Simulation summary

At the DFT (r2SCAN) level, orthorhombic BaCdOS (#62) shows a magnetic moment per atom of 0.00 μ_B/atom.
At the DFT (LDA) level, trigonal MgCd₂Te₃ (#156) shows a theoretical band gap of 1.06 eV.